Computed values

PBEsol+DMFT gives Ti₆CN₅ in P6̄m2, No. 187 a γ_el of 32.63 mJ/(mol K²).
PBEsol+DMFT predicts that CoGe₂ in P4₂/mnm, No. 136 has a γ_el of 4.149 mJ/(mol K²).
PBEsol+DMFT predicts that SnVS₂Se₂ in P3̄m1, No. 164 ((0001) biaxial strain, ε_∥ = +2%, ε_⊥ = 0) has a γ_el of 33.960 mJ/(mol K²).
PBEsol+DMFT gives Y2ScNiZn2 in P2/m a γ_el of 9.948 mJ/(mol K²).
PBEsol+DMFT predicts that BiInAgCo in Pmn2₁, No. 31 (uniaxially strained by -1.5% along [100]) has a γ_el of 8.828 mJ/(mol K²).
PBEsol+DMFT gives TiZr₂C₂ in C2/m, No. 12 a γ_el of 5.260 mJ/(mol K²).
PBEsol+DMFT gives RuMo₂W₃ in P4/mmm, No. 123 a γ_el of 19.152 mJ/(mol K²).
PBEsol+DMFT predicts that Ti₆GeSb in Pm3̄, No. 200 has a γ_el of 36.800 mJ/(mol K²).
PBEsol+DMFT predicts that FeRh2Al4 in I4/mmm has a γ_el of 11.697 mJ/(mol K²).
PBEsol+DMFT predicts that LaRh2Si2O in I4/mmm has a γ_el of 6.876 mJ/(mol K²).
PBEsol+DMFT gives AlCo₆ in R3̄, No. 148 (P = 3 GPa) a γ_el of 231.70 mJ/(mol K²).
PBEsol+DMFT gives AlMn₃Ta₂ in Cmmm, No. 65 ((001) biaxial strain, ε_∥ = +2.4%, ε_⊥ = 0) a γ_el of 37.284 mJ/(mol K²).
PBEsol+DMFT predicts that InPd₄Ni in Cmmm, No. 65 (P = 3 GPa) has a γ_el of 27.222 mJ/(mol K²).
PBEsol+DMFT gives CoNb₂Sb in P2₁/m, No. 11 a γ_el of 20.792 mJ/(mol K²).
PBEsol+DMFT gives Ti3NbRu3Co in Amm2 a γ_el of 24.864 mJ/(mol K²).
PBEsol+DMFT predicts that CoRuVSi₃ in Pmm2, No. 25 has a γ_el of 8.682 mJ/(mol K²).